Calculated properties

## Ca5Rh2 [C2/m]
r²SCAN results
first-neighbor distance r(Rh–Rh): 2.76 Å
closest Ca–Rh contact distance: 2.80 Å

## rhombohedral Mn3MgCl8 [R-3m]
r2SCAN+U+rVV10 results
volume per atom: 22.7 Å^3/atom

## orthorhombic Mn3LaBa2O7 [Pmmm]
r2SCAN, Reuss's bound at 300 K results
r2SCAN-calculated K_Reuss at 300 K: 115.0 GPa

## tetragonal SnMgCs2S4 [I-4]
HSE06 results
calculated smallest direct band-gap energy E_g,dir: 3.64 eV
calculated band gap with SOC: 3.63 eV
calculated minimum direct band gap with spin-orbit coupling: 3.63 eV